We ran r2SCAN+rVV10 on Au1 Ce1 K1 Se3 (Cmcm, no. 63) and found that its closest Au–Se contact distance is 2.55 Å, its closest Ce–Se contact distance is 2.89 Å and its closest K–Se contact distance is 3.30 Å.

When Cl2 Li5 P1 S4 (Amm2, no. 38) is calculated with r2SCAN, the E_form is -1.40 eV per atom.

We ran HSE06 on Cl substituting for O complexed with N substituting for O (Cl_O–N_O) in alpha-alumina (R-3c, no. 167) (remark: Cl_O–N_O(+4) may not be converged; the host may rearrange around Cl_O–N_O(+4)) and found that its charge-state transition level (4+/2+) referenced to the VBM is 0.73 eV and its charge-state transition level (4+/2+) under the CBM is 7.37 eV.

When As4 La2 Pd3 Zn1 (P-4m2, no. 115) is calculated with r2SCAN, the mean Bader charge on lanthanum atoms is 1.63 e, the mean Bader charge on palladium atoms is -0.48 e, the mean Bader charge on zinc atoms is 0.36 e and the mean Bader charge on arsenic atoms is -0.55 e.

When Au vacancy in AuAsO4 (C2/c) (in equilibrium with the phases into which the crystal would decompose) is calculated with r2SCAN with HSE06 band edges, the formation energy at the VBM for charge state +1 is 3.10 eV, the formation energy at the VBM for charge state 0 is 5.04 eV, the formation energy at the VBM for charge state -1 is 6.70 eV, the formation energy at the VBM for charge state -2 is 9.78 eV and the formation energy at the VBM for charge state -3 is 13.31 eV.

We ran r2SCAN on a (001)-oriented surface of In2 Ir1 La1 (Cmcm, no. 63) (In-terminated, with LaIr beneath) and found that its average surface stress (fxx + fyy)/2 (positive in tension) is 1.1 N/m.

We ran r2SCAN on TiPd5In2 (I4/mmm) and found that its average interband dielectric loss factor ε″ over the 800–2500 nm band is 35.

When the neutral Hf vacancy (V_Hf) in Hf1 N5 Sc4 (Immm, no. 71) (under hafnium-rich conditions) is calculated with r2SCAN, the E_f is 4.90 eV.

When La4 Sb5 Y1 (I4/m, no. 87) is calculated with r2SCAN+rVV10, the closest Y–Sb contact distance is 3.16 Å and the closest La–Sb contact distance is 3.22 Å.

When B6 Ta2 Ti2 V1 (Cmmm, no. 65) is calculated with r2SCAN, the Fermi-level DOS including spin-orbit effects is 0.20 per eV per atom and the SOC-corrected cohesive energy is 6.91 eV per atom.

When La substituting for Ca (La_Ca) in Ca3 Mg1 O4 (Cmmm, no. 65) is calculated with the study of a defect in HSE06 (with r2SCAN's lattice and size correction), the HSE06 acceptor ionisation energy of the defect, measured from the top of the valence band is 5.12 eV, the HSE06-calculated depth ΔE of the deepest defect level from the closer of Ec and Ev is 0.54 eV and the dopant donor level below the CBM (HSE06) is 0.54 eV.

When Ga1 La2 Ni4 Sn3 (P-4m2, no. 115) is calculated with r2SCAN, the Fermi-level density of states is 0.70 per eV per atom.

We ran r2SCAN on Hf1 O5 Pd2 (P2/m, no. 10) and found that its E_form is -1.63 eV per atom.

When La2P3 (R-3m) is calculated with r2SCAN, the calculated VBM–CBM gap is 0.00 eV.

When I1 P7 Sr2 (P213, no. 198) is calculated with r2SCAN+rVV10, the atomic volume is 24.6 Å3/atom.

We ran HSE06 on Cu3 S3 Te1 V1 (R3m, no. 160) and found that its atomic volume is 21.6 Å3/atom.